DFT results

PET-OMat-S (machine-learned potential) run on tetragonal Ir2PtNiAl2 [P4mm] finished: volume = 14 Å³ per atom
r2SCAN+U shifted to the HSE06 gap run on tetragonal barium cerium niobate [I4/m] finished: calculated onset above band gap = 2.40 eV, onset of direct absorption at 10 per μm = 5.85 eV, direct absorption at 589 nm = 0.24 per μm, efficiency of an ideal solar cell 0.5 μm thick by direct absorption = 5.6 %
r2SCAN meta-GGA run on tetragonal RbMg4Tl5 [P4/mmm] finished: volume = 27 Å³ per atom
r2SCAN meta-GGA run on monoclinic Zn2Pd3O8 [C2/m] finished: static dielectric constant = 13
r2SCAN meta-GGA run on pyrochlore Ca2Ru2O7 finished: largest atomic moment = 1.37 μB, magnetisation = 0.00 T, lead of parallel spins over the best other order = -134 meV per magnetic atom
r2SCAN meta-GGA run on tetragonal Nb5Cu4Si4 [I4/m] finished: states at the Fermi level per eV per atom of its element (Nb 4d) = 0.52, states at the Fermi level per eV per atom of its element (Cu 3d) = 0.078, states at the Fermi level per eV per atom of its element (Si 3p) = 0.099
r2SCAN meta-GGA run on orthorhombic MgScO(BO3) [Pmc21] finished: largest longitudinal e = 0.36 C/m², largest longitudinal d = 2.0 pC/N, largest shear d = 3.4 pC/N, size of hydrostatic d = 0.4 pC/N, largest longitudinal g = 21.1 mV m/N, largest thickness coupling k2 = 0.4 %
r2SCAN meta-GGA run on tetragonal Hf2TiPt4Sb4 [I-42m] (remark: signs depend on the cell's orientation) finished: second-harmonic coefficient (d14) = -146 pm/V